Calculated properties

| compound | space group | method | remark | result |
|---|---|---|---|---|
| fcc Pd | - | EAM (force field) | - | cell volume V (4 atoms) 58.86 Å³; volume per atom 14.72 Å³ |
| fluorite-type O2Sn | - | hybrid DFT (HSE06) | - | cell volume V (Z = 4) 128.6 Å³; volume per atom 10.72 Å³ |
| CoGe3Pt | Pnma | DFT (PBE) | - | cell volume V (20 atoms) 322.0 Å³ |
| In5Se8Tl3 | P422 | r2SCAN+rVV10 | - | cell volume V (Z = 1) 443.8 Å³; volume per atom 27.74 Å³ |
| AgMg3Zn2 | P4/mmm | DFT (r2SCAN) | - | cell volume V 105.5 Å³; number of atoms in the cell 6 |
| Mg2CdZnO4 | I4/mmm | MACE-MPA-0 (machine-learned potential) | - | cell volume V 350.0 Å³; number of atoms in the cell 32 |
| Al2F2GeO4 | Pnma | DFT (r2SCAN) | - | cell volume V 364.7 Å³; number of atoms in the cell 36 |
| IrNi3Si4 | Cc | GFN1-xTB (tight binding) | - | cell volume V (Z = 4) 455.6 Å³ |
| Pu2C3-type C3Y2 | - | DFT (r2SCAN) | - | cell volume V (40 atoms) 560.2 Å³ |
| BeCd4MgS2Se4 | Cm | DFT (r2SCAN) | - | cell volume V (Z = 2) 603.1 Å³; volume per atom 25.13 Å³ |
| K2O5Ti2 | C2/m | r2SCAN+rVV10 | - | cell volume V (18 atoms) 276.1 Å³; volume per atom 15.34 Å³ |
| AsInNSc | P3m1 | PET-OMat-S (machine-learned potential) | - | cell volume V (Z = 1) 83.35 Å³ |
| LiZr | P4/nmm | DFT (PBEsol) | doubtful: it relaxed to a cell whose proportions differ from the given one's by over 8% | cell volume V (Z = 2) 83.46 Å³; volume per atom 20.87 Å³ |
| BaO3Ti | P21/m | rigid-ion Morse (force field) | - | cell volume V (Z = 2) 200.5 Å³ |
| CuIn2AsTe2 | I-4m2 | BEEF-vdW | - | cell volume V 378.5 Å³; number of formula units Z 2 |
| Zn2MnO3 | Cmc21 | HSE06+D3 | - | cell volume V (Z = 4) 289.9 Å³ |